First-principles data

DFT (r2SCAN) gives Ba6IrF (space group R-3) a ΔE_f of -0.83 eV/atom.
RPA@r2SCAN predicts that Sn2Se (space group P63/mmc) has a ΔE_f of -0.06 eV/atom.
SCAN predicts that Y2Mo4O15 (space group P21/c) has a ΔE_f of -2.62 eV/atom.
DFT (r2SCAN) gives K2Cu5(OH)4Cl8·2H2O (space group Pc) a ΔE_f of -1.09 eV/atom.